GGA-PBEsol predicts that Y4Cd4Al3Ga in Imm2 has a unit cell volume of 527.6 Å³ and a number of formula units Z of 2.

BEEF-vdW gives CdSiAsN in I212121 a unit cell volume (16 atoms) of 296.9 Å³ and a volume per atom of 18.56 Å³.

r²SCAN+rVV10 gives rhombohedral Ba3PrInS6 in R-3c a unit cell volume (hexagonal axes, Z = 6) of 1795 Å³ and a volume per atom of 27.19 Å³.

r²SCAN, at 300 K with vibrations predicts that chalcopyrite CuGaS2 in I-42d has a unit cell volume of 300.6 Å³ and a number of atoms in the cell of 16.

bond-order (force field) predicts that tetragonal Cd2TeSe in P-4m2 has a unit cell volume of 122.5 Å³ and a number of formula units Z of 1.

HSE gives monoclinic RuGe2 in C2/m a unit cell volume (12 atoms) of 183.5 Å³ and a volume per atom of 15.29 Å³.

r²SCAN gives monoclinic RbPuO(PO4) in C2/c a unit cell volume (32 atoms) of 508.2 Å³.

HSEsol predicts that cubic MgPo in F-43m has a unit cell volume of 289.2 Å³ and a number of formula units Z of 4.

GGA-PBEsol gives tetragonal Co2Pd2Pt in I4mm a unit cell volume of 130.9 Å³, a number of formula units Z of 2 and a volume per atom of 13.09 Å³.

PET-OMat-S (machine-learned potential) gives tetragonal ZrTi2AlIn2 in I4/mmm a unit cell volume (Z = 4) of 462.8 Å³ and a volume per atom of 19.28 Å³.

r²SCAN gives tetragonal LaNiGe3 in I4mm a unit cell volume of 188.0 Å³ and a number of atoms in the cell of 10.

SevenNet-l3i5 (machine-learned potential) gives monoclinic Ca4La3YIr4Zn4 in C2 a unit cell volume of 788.1 Å³ and a number of atoms in the cell of 32.

r²SCAN+rVV10 predicts that tetragonal InTe in I4/mcm has a unit cell volume of 512.8 Å³ and a number of formula units Z of 8.

MS2 predicts that tetragonal Ra2TeH2 in I4/mmm has a unit cell volume of 287.0 Å³ and a number of formula units Z of 2.

r²SCAN+rVV10 predicts that GaGe2Bi in I-42d has a unit cell volume of 434.4 Å³ and a number of atoms in the cell of 16.

GGA-PBEsol predicts that orthorhombic MnNiF4 in Cmmm has a unit cell volume of 141.2 Å³ and a number of formula units Z of 2.